crystal	symmetry	system	method	result
Ba3Rh2O9	R-3c	at 300 K	r2SCAN	lattice thermal conductivity (a) 2.4 W/(m K); lattice thermal conductivity (b) 2.4 W/(m K); lattice thermal conductivity (c) 2.1 W/(m K)
BiCoTeO6	P-31c	at 300 K	r2SCAN+U	lattice thermal conductivity 8.1 W/(m K); isotopically pure lattice thermal conductivity 8.2 W/(m K); lattice thermal conductivity in 100 nm grains 5.8 W/(m K); lattice thermal diffusivity 3.3 mm²/s; isochoric heat capacity 2.46 MJ/(m³ K); heat capacity weighted anharmonic linewidth percent of frequency 0.86
CsH3P2O6	P-1	at 300 K	r2SCAN	lattice thermal conductivity (a) 1.1 W/(m K); lattice thermal conductivity (b) 1.4 W/(m K); lattice thermal conductivity (c) 0.67 W/(m K)
Gd2TiO5	Pnma	at 600 K	r2SCAN	lattice thermal conductivity 3.6 W/(m K); isotopically pure lattice thermal conductivity 3.6 W/(m K); lattice thermal conductivity in 100 nm grains 2.6 W/(m K); lattice thermal diffusivity 1.3 mm²/s; isochoric heat capacity 2.78 MJ/(m³ K); heat capacity weighted anharmonic linewidth percent of frequency 4.8